First-principles data

Within r2SCAN+rVV10, KCeCuTe4 (P4/nmm) is found to have a volumetric mass density of 6.05 g/cm3. Within r2SCAN+rVV10, a disordered solid solution of CdZnSe (37.1% Cd) (F-43m) is found to have a formation enthalpy of -0.78 eV atom⁻¹. Within HSE06 + SOC, n-type conduction in ZnCaBaTe3 (Cmcm) is found to have a (S²σ/τ)_max at T = 300 K subject to abs(S) ≥ 100 μV/K of 3.3 ×10¹⁰ W/(m K² s), a (S²σ/τ)_max at T = 600 K subject to abs(S) ≥ 100 μV/K of 9.6 ×10¹⁰ W/(m K² s) and a (S²σ/τ)_max at T = 900 K subject to abs(S) ≥ 100 μV/K of 22 ×10¹⁰ W/(m K² s). Within HSE06 + SOC, the InAlP (56.25% In)/In0.3125Ga0.6875As0.8125P0.1875 heterojunction, (001) orientation, at the in-plane lattice constant of InP is found to have a VBM of In0.5625Al0.4375P relative to In0.3125Ga0.6875As0.8125P0.1875 of -0.549 eV, a calculated energy gap of In0.5625Al0.4375P of 1.839 eV and a calculated energy gap of In0.3125Ga0.6875As0.8125P0.1875 of 0.717 eV. Ge3N4(10-10) [P31c] grown on CaZn2As2(10-11) [P-3m1] was studied in r2SCAN+rVV10, where its work of separation (WoS) equals 1.60 J m-2, its closest atomic contact across the interface equals 1.89 angstrom and its interfacial dipole equals 0.506 eV. Within r²SCAN, Pt3Pd4Ni (I4/mmm) is found to have a d(log moment)/d(log volume) of 1.59 and a bulk modulus of elasticity of 211 GPa. RuSi(100) [P213] covered by SrGd2O4(001) [Pnma] was studied in r2SCAN+rVV10 with HSE06 band edges (remark: 4f levels left out), where its VBM of SrGd2O4 relative to RuSi equals -2.56 eV and its CBM of SrGd2O4 relative to RuSi equals 1.83 eV. Within r²SCAN, Y5PtSe4 (I4/mmm) is found to have an imaginary part of the interband dielectric function at 3 eV of 3.5 and an imaginary part of the interband dielectric function at 5 eV of 6.5. Te on Sb's site in Sr3AlSb3 (Cmce) (site 16g at 0.16 0.21 0.62, in the growth that favours it most) was studied in r2SCAN+rVV10 with HSE06 band edges (remark: further charges may be stable), where its defect formation energy at mid-gap equals 0.53 eV. Within r²SCAN, AuPtNi2 (Pmmm) is found to have a DOS at the Fermi level (SOC included) of 0.90 per eV per atom. FrSnAs (P63mc) was studied in r2SCAN+rVV10, where its m_n* parallel to the (001) plane equals 0.29 m0 and its electron effective mass m_e* along the c direction equals 0.14 m0. GaPd2Y (Pnma) was studied in r²SCAN, where its average atomic basin volume of yttrium from Bader analysis equals 15.3 Å3, its average atomic basin volume of palladium from Bader analysis equals 21.4 Å3 and its average atomic basin volume of gallium from Bader analysis equals 14.7 Å3.